First-principles data

Crystal	Space group	Theory	Remark	Result
D024 TiPt3	-	r2SCAN	-	cell volume V 241.1 Å³; number of formula units Z 4
rhombohedral HfTa4W2C7	R3m	PET-OMat-S (machine-learned potential)	-	unit cell volume (hexagonal axes) 469.1 Å³; number of atoms in the cell 42
Li6PO5F	F-43m	PBEsol	-	volume of the unit cell (Z = 4) 535.2 Å³
CdGa2O4	R3m	MACE-MPA-0 (machine-learned potential)	-	volume of the unit cell (hexagonal axes) 524.9 Å³; number of formula units Z 6
cubic Ba2TiPoO6	Fm-3m	r2SCAN+rVV10	-	unit-cell volume (40 atoms) 585.6 Å³
TaVGe2Si2	C2/m	HSE06	-	unit cell volume 172.5 Å³; number of atoms in the cell 12
tetragonal Zr2Cu6P5	I4/mmm	r2SCAN	-	cell volume V (26 atoms) 368.9 Å³
orthorhombic Ni3Au2Ga8	Cmmm	r2SCAN	-	volume of the conventional unit cell 406.4 Å³; number of atoms in the cell 26; volume per atom 15.63 Å³
VFe2Sn2Pb	Cmmm	PBEsol	-	unit-cell volume 221.3 Å³; number of atoms in the cell 12; volume per atom 18.44 Å³
CsRb5O3	Amm2	r2SCAN	-	volume of the unit cell 445.0 Å³; number of formula units Z 2
Mn3Al5	P4/mmm	r2SCAN	-	volume of the conventional unit cell (Z = 1) 114.0 Å³; volume per atom 14.25 Å³
monoclinic Al4TeSe2S	Pm	PET-MAD-S 1.6+D3(BJ) (machine-learned potential)	-	unit cell volume (8 atoms) 207.3 Å³
orthorhombic GaCrSe3	Pnma	r2SCAN	-	cell volume 482.6 Å³; number of formula units Z 4
triclinic BaHB2O4(OH)	P1	r2SCAN	-	volume of the conventional unit cell (10 atoms) 107.3 Å³
Ba2SrIn2O6	C2/m	SevenNet-0 (machine-learned potential)	-	volume of the conventional unit cell (Z = 2) 441.1 Å³; volume per atom 20.05 Å³
cubic Ni8SnP24	Pm-3	r2SCAN	-	cell volume V 484.1 Å³; number of formula units Z 1
L12 ScPd3	-	PBE	-	unit cell volume 64.56 Å³; number of formula units Z 1
rhombohedral SnGeSTe	R3m	PET-MAD-S 1.6 (machine-learned potential)	doubtful: it relaxed to a cell whose proportions differ from the given one's by over 8%	unit cell volume (hexagonal axes) 328.4 Å³; number of atoms in the cell 12
hexagonal KGd2H2S2	P6_3/mmc	r2SCAN	-	volume of the unit cell (14 atoms) 283.5 Å³
tetragonal ZnNbPt2	P4/mmm	LDA	-	cell volume (4 atoms) 58.33 Å³
HfMoSi	Ima2	PBEsol	-	cell volume (12 atoms) 192.2 Å³
rhombohedral Hg3Ga2O6	R-3c	r2SCAN	-	unit-cell volume (hexagonal axes) 1138 Å³; number of formula units Z 6
monoclinic Y2Sc4AlIn3N10	C2	PBEsol	-	unit cell volume 478.5 Å³; number of formula units Z 2
trigonal Fe2Ga2O5	P-3m1	r2SCAN+rVV10	-	unit cell volume (9 atoms) 97.63 Å³; volume per atom 10.85 Å³
cubic CaTiF6	Fm-3m	PBEsol	-	conventional cell volume 556.7 Å³; number of formula units Z 4; volume per atom 17.40 Å³
orthorhombic Zn3WN4	Pmn2_1	r2SCAN	-	volume of the conventional unit cell 194.9 Å³; number of formula units Z 2
rhombohedral TlAlP2	R3m	PBE+D4	-	cell volume V (hexagonal axes, Z = 3) 283.7 Å³; volume per atom 23.64 Å³
hexagonal HfRhAs	P-62m	PET-MAD-S 1.6 (machine-learned potential)	-	conventional cell volume 145.5 Å³; number of atoms in the cell 9
orthorhombic In4PAsSb2	Fmm2	PBEsol	-	unit-cell volume 978.3 Å³; number of formula units Z 4
monoclinic Gd3KNa2S6	C2/m	r2SCAN	-	conventional cell volume (Z = 2) 587.7 Å³; volume per atom 24.49 Å³
cubic Pr2V2O7	Fd-3m	PBEsol	-	volume of the conventional unit cell (88 atoms) 1034 Å³
KRbCdCl2Br2	Cmcm	MS1	-	volume of the conventional unit cell (28 atoms) 943.6 Å³; volume per atom 33.70 Å³